Simulation summary

formula	symmetry	theory	result
AcScPd2Ga2	P-3m1	r2SCAN	average net Bader charge per Ac atom 1.67 e; average net Bader charge per Sc atom 1.56 e; average net Bader charge per Pd atom -1.31 e; average net Bader charge per Ga atom -0.30 e
Sc5Ni4Au	P4/mmm	r2SCAN	average net Bader charge per Sc atom 1.51 e; average net Bader charge per Ni atom -1.51 e; average net Bader charge per Au atom -1.51 e